Al4TeSeS2 [Pm, no. 6] was studied in DFT (PBEsol), where its conventional cell volume equals 207.2 Å³ and its number of formula units Z equals 1.
ScIr2B2 [Fddd, no. 70] was studied in r2SCAN meta-GGA, where its conventional cell volume equals 551.6 Å³, its number of formula units Z equals 8 and its volume per atom equals 13.79 Å³.
Sr2Au [Fm-3m, no. 225] was studied in r2SCAN meta-GGA, where its conventional cell volume (12 atoms) equals 444.6 Å³ and its volume per atom equals 37.05 Å³.
Within HSE06 hybrid DFT, Y3PSb2 [P-3m1, no. 164] is found to have a conventional cell volume of 162.9 Å³ and a number of formula units Z of 1.
Within DFT (PBEsol), IrCuAl2 [Cmme, no. 67] is found to have a conventional cell volume (16 atoms) of 211.8 Å³ and a volume per atom of 13.24 Å³.
MnPd2Ag [P4/mmm, no. 123] was studied in r2SCAN meta-GGA, where its conventional cell volume equals 61.68 Å³, its number of atoms in the cell equals 4 and its volume per atom equals 15.42 Å³.
VNi2Al2Ga [I4/mmm, no. 139] was studied in r2SCAN meta-GGA, where its conventional cell volume (24 atoms) equals 299.5 Å³ and its volume per atom equals 12.48 Å³.
Within r2SCAN+rVV10+SOC, LaRhGa3 [I4mm, no. 107] is found to have a conventional cell volume (10 atoms) of 195.1 Å³ and a volume per atom of 19.51 Å³.
Within r2SCAN meta-GGA, Fe3Ir5 [Cmmm, no. 65] is found to have a conventional cell volume of 217.1 Å³ and a number of atoms in the cell of 16.
Within r2SCAN meta-GGA, TbY4N5 [I4/mmm] is found to have a conventional cell volume (20 atoms) of 294.6 Å³.
Al4P2AsSb [Cm, no. 8] was studied in DFT (PBE), where its conventional cell volume equals 378.4 Å³, its number of formula units Z equals 2 and its volume per atom equals 23.65 Å³.
Within optB88-vdW, TiIrPtFe [Pmmm, no. 47] is found to have a conventional cell volume of 56.78 Å³ and a number of formula units Z of 1.
LaPd2B2C [I4/mmm, no. 139] was studied in PET-MAD-S 1.6 (machine-learned potential), where its conventional cell volume (Z = 2) equals 160.5 Å³ and its volume per atom equals 13.38 Å³.
MgZnZr2O6 [R3] was studied in DFT (PBE), where its conventional cell volume (hexagonal axes) equals 357.5 Å³ and its number of formula units Z equals 3.
Within HISS, LiCu3TiTe4 [P-43m, no. 215] is found to have a conventional cell volume of 228.9 Å³ and a number of formula units Z of 1.
Al2CTe [R3m, no. 160] was studied in DFT (PBEsol), where its conventional cell volume (hexagonal axes) equals 227.4 Å³ and its number of formula units Z equals 3.
CaCoAgGe [P4/nmm, no. 129] was studied in r2SCAN meta-GGA, where its conventional cell volume equals 155.5 Å³ and its number of formula units Z equals 2.
Within vdW-DF-C09, CaAl2Si2 [P-3m1] is found to have a conventional cell volume (5 atoms) of 104.1 Å³.
Ni2ScS4 [C2/m, no. 12] was studied in r2SCAN meta-GGA, where its conventional cell volume equals 240.9 Å³ and its number of formula units Z equals 2.
Within DFT-LDA, NbTi3Ge2 [I4mm] is found to have a conventional cell volume (12 atoms) of 186.5 Å³ and a volume per atom of 15.55 Å³.
Within r2SCAN meta-GGA, SrAlSbO5 [C2/c, no. 15] is found to have a conventional cell volume (Z = 4) of 418.6 Å³.
MoMnFeAl [P4mm] was studied in HSE06 hybrid DFT, where its conventional cell volume equals 49.25 Å³, its number of formula units Z equals 1 and its volume per atom equals 12.31 Å³.
Ba2Ir4CuSb3 [P-4m2, no. 115] was studied in r2SCAN meta-GGA, where its conventional cell volume equals 219.6 Å³, its number of formula units Z equals 1 and its volume per atom equals 21.96 Å³.
Within PET-OMat-S (machine-learned potential), TaTiC2 [R3m, no. 160] is found to have a conventional cell volume (hexagonal axes, 12 atoms) of 164.6 Å³.
Mg2CdZnSe4 [Amm2, no. 38] was studied in r2SCAN+D3(BJ), where its conventional cell volume equals 409.0 Å³ and its number of formula units Z equals 2.
Within DFT (PBEsol), Ti4IrAl5 [P4/mmm, no. 123] is found to have a conventional cell volume of 154.4 Å³, a number of formula units Z of 1 and a volume per atom of 15.44 Å³.
Within r2SCAN+D4, C3H3S2Br [Fmm2, no. 42] is found to have a conventional cell volume (36 atoms) of 616.7 Å³.
Within r2SCAN meta-GGA, SmNiSi3 [Cmmm, no. 65] is found to have a conventional cell volume of 335.2 Å³, a number of atoms in the cell of 20 and a volume per atom of 16.76 Å³.
LaZn2Ge2 [P-3m1, no. 164] was studied in BEEF-vdW, where its conventional cell volume (Z = 1) equals 114.3 Å³.
Within r2SCAN meta-GGA, Mg2ScAg3 [P4/mmm] is found to have a conventional cell volume of 112.2 Å³ and a number of atoms in the cell of 6.
CaPd5 [P6/mmm] was studied in DFT (PBEsol), where its conventional cell volume equals 104.9 Å³ and its number of atoms in the cell equals 6.
ordered PbS0.25Se0.75 [P4/mmm, no. 123] was studied in DFT-LDA, where its conventional cell volume (8 atoms) equals 213.9 Å³.